{"compound": "tetragonal ThAu₂Al₂", "space_group": "#129", "method": "PBEsol + spin-orbit coupling", "SC gap [meV]": 0.018, "London penetration depth λL [nm]": 56, "coherence length ξ [nm]": 4700, "phonon-enhanced Sommerfeld coefficient [mJ/(K² mol of formula units)]": 7.1, "spin-summed Fermi-level DOS [per eV per atom]": 0.44, "unscreened plasma frequency [eV]": 4.1}
{"compound": "cubic V₆PdSb", "space_group": "#200", "method": "DFT-r2SCAN", "logarithmic volume derivative of the magnetic moment": 3.97, "bulk modulus −V(∂P/∂V) [GPa]": 135}
{"compound": "VO2Te", "space_group": "C2/m", "method": "r²SCAN+U+rVV10", "N(EF) [per eV per atom]": 0.30}
{"compound": "tetragonal Co₅RhPt₂", "space_group": "#107", "method": "DFT-r2SCAN", "Vzz at the Rh nucleus [×10²¹ V/m²]": 3.54, "quadrupole asymmetry parameter for rhodium": 0.00}
{"compound": "a-ZrO₂–HfO₂ (67 mol% ZrO₂, 33 mol% HfO₂)", "method": "r²SCAN+rVV10", "remark": "a learned potential made the glass", "harmonic cV at 500 K [J g⁻¹ K⁻¹]": 0.440, "harmonic cV at 600 K [J g⁻¹ K⁻¹]": 0.455}
{"compound": "tetragonal CaNi₄SbP₂", "space_group": "#123", "method": "DFT-r2SCAN", "average interband contribution to Im(ε) in the 800–2500 nm range": 23}
{"compound": "tetragonal Co₄PtAl₅", "space_group": "#123", "method": "r²SCAN-L", "density of states within about 0.2 eV of the Fermi energy [states/eV per atom]": 0.333}
{"compound": "(100)-oriented β-NaFeO2-type ZnGeN₂ surface", "system": "outermost layer ZnGeN₂, subsurface ZnGeN₂, from the bulk band edges", "method": "DFT-r2SCAN", "surface electron affinity χ [eV]": 3.84}
{"compound": "monoclinic LiPu₂Cl₆", "space_group": "#14", "method": "r²SCAN+rVV10", "Li–Cl nearest-neighbor distance [Å]": 2.43, "Pu–Cl nearest-neighbor distance [Å]": 2.82}
{"compound": "orthorhombic ordered Rb₀.₅Li₀.₅Br", "space_group": "#71", "system": "neutral Li monovacancy (V_Li), 40-atom cell, μi = μi(pure element)", "method": "DFT-HSE06", "remark": "doubtful: it includes the strain energy of another functional's geometry", "defect formation energy [eV]": 4.38}
{"compound": "trigonal Ti₃O", "space_group": "#163", "method": "DFT-r2SCAN", "L* value": 78, "redness (a*)": 2, "color parameter b*": 1, "metric chroma C*ab": 2}
{"compound": "Na₂Te(111) (Fm3̄m) on a NiTiO₃(0001) (R3̄) substrate", "method": "r²SCAN+rVV10", "work of separation W_sep [J m-2]": 1.31, "shortest interatomic distance across the interface [Å]": 2.39, "interfacial dipole [eV]": -1.36}
{"compound": "trigonal ordered Cd₀.₂₅Hg₀.₇₅S₀.₆₂₅Te₀.₃₇₅", "space_group": "#156", "method": "PET-MAD-S 1.6 (machine-learned potential)", "C44 [GPa]": 11.55, "isotropic Poisson ratio (VRH)": 0.359, "isotropic aggregate VP [km/s]": 3.066, "transverse acoustic velocity vT in polycrystalline form [km/s]": 1.437, "θD^el [K]": 156.3}
{"compound": "BiZnCoO5", "space_group": "P21/c", "method": "r²SCAN+U", "E above hull [meV per atom]": 152, "crystallographic density Dx [g cm⁻³]": 6.29, "formation energy with SOC [eV atom⁻¹]": -1.083}
{"compound": "tetragonal Rh₇AsP₃", "space_group": "#129", "method": "DFT-r2SCAN", "formation energy from the elements [eV atom⁻¹]": -0.74}
{"compound": "orthorhombic LaMgNiIn₃", "space_group": "#51", "method": "DFT-r2SCAN", "remark": "metallic, and in good metals electrons carry most of the heat", "K/G": 1.63, "P-wave velocity VP [km/s]": 4.22, "transverse wave speed cT [km/s]": 2.45, "average elastic wave velocity vm [km/s]": 2.72, "characteristic Debye temperature Θ [K]": 288, "minimum phonon thermal conductivity [W/m-K]": 0.64}